V_Cl in lead chloride hydroxide [No. 12] was studied in r2SCAN+rVV10 with HSE06 band edges, where its donor level (+/0) above Ev equals 2.86 eV and its donor level (+/0) below Ec equals 0.92 eV.
Within DFT (PBEsol), Ag1 Cu1 In1 Y1 [No. 216] (lattice parameters set to ScAgCuIn values) is found to have a resistivity ρ at 300 K of 13.7 μΩ-cm.
Cs1 O12 P4 Pr1 [No. 4] was studied in r2SCAN meta-GGA (remark: 4f levels left out), where its energy above the hull (EAH) equals 6 meV/atom and its density ρ equals 3.35 g cm⁻³.
Cu2 Pd1 Pt5 [No. 139] was studied in AM05 (remark: doubtful: it includes the strain energy of another functional's geometry), where its alloy formation enthalpy from the P4/mmm parent compounds Pt3Cu and Pd3Cu equals -14.10 meV/atom.
N-type conduction in aluminium thiophosphate [No. 112] was studied in r2SCAN + spin-orbit coupling, where its (PF/τ)_max (300 K) equals 4.7 ×10¹⁰ W/(m K² s), its (PF/τ)_max (600 K) equals 11 ×10¹⁰ W/(m K² s) and its (PF/τ)_max (900 K) equals 15 ×10¹⁰ W/(m K² s).
Within r2SCAN+U, Cs1 F12 Mo3 Rb2 [No. 166] is found to have a number of 2p electrons per fluorine atom in filled states of 5.7 and a centroid of the occupied F 2p PDOS (E_VBM = 0) of -4.45 eV.
Within r2SCAN meta-GGA, Y2AuAl6Ge4 [R-3m] is found to have a stiffness coefficient c11 of 155 GPa, a stiffness coefficient c12 of 59.8 GPa, a stiffness coefficient c13 of 50.1 GPa, a stiffness coefficient c33 of 153 GPa, a stiffness coefficient c44 of 55.1 GPa and a stiffness coefficient c14 of 12.6 GPa.
C4 K2 N4 Ni1 [No. 14] was studied in r2SCAN meta-GGA, where its magnetic moment equals 0.00 Bohr magnetons per atom.
Pb3MgSe2S2 [I4/mmm] was studied in r2SCAN+rVV10, where its magnetic moment equals 0.00 Bohr magnetons per atom.
Within r2SCAN+rVV10, Bi2O2Se(101) covered by BaPd(010) is found to have a minimum distance across the interface d_min of 2.50 Å.
Within r2SCAN meta-GGA, Sc4Rh2AgIn [R-3m] (remark: metallic, and in good metals electrons carry most of the heat) is found to have a Pugh's ductility index (B/G) of 3.57, a longitudinal speed of sound of 4.77 km s⁻¹, a transverse wave speed cT of 2.15 km s⁻¹, a Debye-averaged speed of sound of 2.43 km s⁻¹, a θD of 272 K and a glass limit of κ_lat of 0.72 W m⁻¹ K⁻¹.
Bi2 Mg1 Na1 Te6 Y6 [No. 156] was studied in phonons alone in r2SCAN, at 300 K, where its electron mean free path λ at 300 K (r2SCAN) equals 4.9 nm.
TmNi4Cd [F-43m] was studied in r2SCAN meta-GGA, where its stiffness coefficient c11 equals 232 GPa, its stiffness coefficient c12 equals 112 GPa and its stiffness coefficient c44 equals 79.9 GPa.
ilmenite-type MnSnO3 [R-3] was studied in r2SCAN+U+rVV10, where its magnetic moment equals 0.00 Bohr magnetons per atom.
ScCoPt2 [P4/mmm] was studied in r2SCAN meta-GGA, where its magnitude of the Co spin magnetic moment with spin-orbit coupling equals 1.84 μB.
Within r2SCAN+rVV10, ZnIn2TeS3 [P2/m] is found to have a magnetic moment of 0.00 Bohr magnetons per atom.
Zr8Ga2C3N3 [P-3m1] was studied in r2SCAN meta-GGA, where its N(EF) equals 0.20 per eV per atom.
Within r2SCAN meta-GGA, Cu1 Mo1 Pd6 [No. 123] is found to have a magnitude of the Cu quadrupole coupling constant of 6.45 MHz and a highest zero-field quadrupole resonance frequency of the Cu nuclei of 3.22 MHz.
The (111) surface of half-Heusler LuNiBi [F-43m] (no spin) was studied in r2SCAN meta-GGA (remark: may be polar), where its surface energy equals 1.49 J/m^2.
Within r2SCAN meta-GGA, NiRh2 [Cmcm] is found to have a magnetic moment of 0.74 Bohr magnetons per atom.
Within r2SCAN meta-GGA, LaIr3Ga4 [P4/mmm] is found to have a plasma frequency of 5.02 eV, a r.m.s. Fermi speed of 5.53 ×10⁵ m/s, a product of resistivity and mean free path of 11.2 ×10⁻¹⁶ Ω m², a lowest Drude plasma frequency of 4.25 eV, an ωp,max of 5.36 eV and a ρ0λ along the best axis of 9.90 ×10⁻¹⁶ Ω m².
As1 Ge1 P1 [No. 4] was studied in r2SCAN meta-GGA, where its refractive index for light polarized at θ = 6° from z and φ = 0° from x equals 3.316, its refractive index for light polarized at θ = 84° from z and φ = 180° from x equals 3.549 and its n (E ∥ b) equals 3.558.
V_Ti^{0} in Au2 Sn1 Ti1 [No. 123] (32-atom supercell) was studied in r2SCAN meta-GGA, where its average outward movement of the atoms coordinating the defect site equals -0.022 Å and its largest atomic shift in the host crystal equals 0.124 Å.
Within r2SCAN with HSE06 band edges, a substitutional Dy impurity at the Cu site in tetragonal AlZn2CuS4 [I-42m] (at the defect's most favorable μ limit) (remark: further charges may be stable) is found to have an E_f(q = +1, EF = E_VBM) of 2.14 eV and an E_f(q = -1, EF = E_VBM) of 7.43 eV.